Calculated properties

| formula | symmetry | theory | electrons per atom (filled shells, Np 5f) | band centre from the Fermi level (filled shells, Np 5f) [eV] | electrons per atom (filled shells, Se 4p) | band centre from the Fermi level (filled shells, Se 4p) [eV] |
|---|---|---|---|---|---|---|
| Cs3U2NpSe6 | C2/m | r2SCAN+rVV10 | 4.2 | -1.36 | 4.7 | -3.44 |